DFT results

Formula; Space group; System; Method; Remark; Result
Gd₂O₃(110) covered by YMg(110); -; -; r2SCAN+rVV10; this method failed a lab check: work of separation; work of separation 1.89 J/m²
Cu₅Ga₂Al; I4/mmm; -; r2SCAN; -; "states at the Fermi level per eV per atom of its element (Cu 3d) 0.067; states at the Fermi level per eV per atom of its element (Ga 4s) 0.053; states at the Fermi level per eV per atom of its element (Ga 4p) 0.25; states at the Fermi level per eV per atom of its element (Al 3p) 0.35"
ordered Ge₀.₅Si₃.₅C; R3m; -; HSE06; -; lowest optical phonon at the zone centre (negative if imaginary) 85.27 cm⁻¹
α-MoO3; Pnma; at 300 K; r2SCAN+rVV10; -; "frequency below which heat is carried (50%) 89 cm-1; frequency below which heat is carried (90%) 398 cm-1"
C₂₈H₂₈Cu₂I₂N₆S₂; P1̄; -; r2SCAN+SOC; -; "valence spin splitting 0.00 meV; valence spin splitting coefficient α 0.00 eV Å; conduction spin splitting 0.00 meV; conduction spin splitting coefficient α 0.00 eV Å"
BaSn₂Bi; Cmcm; -; r2SCAN+rVV10; -; "field gradient Vzz (Bi) -60.2 ×10²¹ V/m²; field gradient's asymmetry (Bi) 0.99; quadrupole coupling size (Bi) 614 MHz; highest NQR line (Bi) 93.8 MHz"
La₂HfN₂Se₂; I4/mmm; -; r2SCAN; -; "mean Bader charge (La) 1.89 e; mean Bader charge (Hf) 2.31 e; mean Bader charge (N) -1.79 e; mean Bader charge (Se) -1.25 e"
ordered Hf₀.₅Zr₀.₅Se₀.₅S₂.₅; Pm; -; r2SCAN and r2SCAN+rVV10; -; highest polar longitudinal frequency 531 cm-1
BaSiO₃ (barium metasilicate); C2/c; (111̄) slab, terminated by O (out of SiO), with O, Si (out of SiO) and O beneath, from the bulk band edges; r2SCAN; -; surface electron affinity 1.39 eV
MgZn7Se8; F-43m; Se on Zn's site, site 4b at 0.5 0.5 0.5; r2SCAN with HSE06 band edges; -; "zero phonon line (electron capture at charge +1) 1.78 eV; relaxation energy (electron capture at charge +1) 0.42 eV; mean phonon energy (electron capture at charge +1) 22 meV; lower bound on the Huang Rhys factor (electron capture at charge +1) 19.0; classical barrier to nonradiative capture (electron capture at charge +1) 1.13 eV; emission peak if radiative (electron capture at charge +1) 1.37 eV"
TiSnO₄; Cmmm; -; MPB, on r2SCAN with the gap of HSE06; -; shortest wavelength at which a waveguide's dispersion is anomalous 643 nm
C₆H₇CdI₂NO; P1̄; -; r2SCAN+rVV10; -; "gap slope with pressure -82.8 meV/GPa; calculated gap slope with log volume 0.90 eV; calculated least direct gap slope with log volume 0.64 eV; hydrostatic bulk modulus 10.9 GPa"